DFT results

r2SCAN+D3(BJ)-ATM run on ZnHgS2 [Pmn21] finished: volume of the unit cell = 180.5 Å³, number of formula units Z = 2
PET-OMat-S (machine-learned potential) run on Nb5WCo4 [P4/mmm] (remark: doubtful: it relaxed to a cell whose proportions differ from the given one's by over 8%) finished: volume of the unit cell = 152.9 Å³, number of formula units Z = 1
r²SCAN run on TiMoRu2 [P4/mmm] finished: volume of the unit cell = 58.25 Å³, number of atoms in the cell = 4
r²SCAN run on TiIn [Pnma] finished: volume of the unit cell = 156.4 Å³, number of formula units Z = 4
r2SCAN+U run on LuVO3 [Pnma] finished: volume of the unit cell = 219.0 Å³, number of atoms in the cell = 20
MS2 run on β-cristobalite silicon dioxide [I-42d] finished: volume of the unit cell = 182.3 Å³, number of formula units Z = 4, volume per atom = 15.19 Å³
r²SCAN run on LuPaRh2 [Pmn21] finished: volume of the unit cell = 165.7 Å³, number of atoms in the cell = 8, volume per atom = 20.71 Å³
r2SCANh run on Cs2PbO2 [P-1] finished: volume of the unit cell = 574.0 Å³, number of atoms in the cell = 20
MACE-MPA-0 (machine-learned potential) run on Ti3Si5C8 [P3m1] finished: volume of the unit cell (Z = 1) = 184.0 Å³
TM run on LaMoN2 [P4/mmm] finished: volume of the unit cell (Z = 1) = 56.76 Å³
r2SCAN+rVV10 run on VAu3 [P4/mmm] finished: volume of the unit cell (Z = 1) = 66.24 Å³
r²SCAN run on TaMnGe [P-62m] finished: volume of the unit cell = 134.9 Å³, number of formula units Z = 3, volume per atom = 14.99 Å³
PET-OMat-S (machine-learned potential) run on Sr3MnO [Pm-3m] finished: volume of the unit cell = 147.3 Å³, number of atoms in the cell = 5
LDA run on NaCu3ZrTeSeS2 [Cm] finished: volume of the unit cell (18 atoms) = 376.2 Å³
PBE+U run on Eu8CoGa3 [P63mc] finished: volume of the unit cell = 767.5 Å³, number of formula units Z = 2
r2SCAN+rVV10 run on Pa3Ir3Sb4 [I-43d] finished: volume of the unit cell (Z = 4) = 887.6 Å³